First-principles data

| Crystal | Symmetry | Case | Method | Lowest optical-branch frequency at the BZ center (negative for an imaginary mode) [cm⁻¹] |
|---|---|---|---|---|
| NiAu3 | P4/mmm, no. 123 | -3% isotropic strain within the (001) plane | HSE06 hybrid DFT | 66.32 |
| ZrSn2Se6 | P-3m1, no. 164 | - | r2SCAN+D3(BJ) | 19.37 |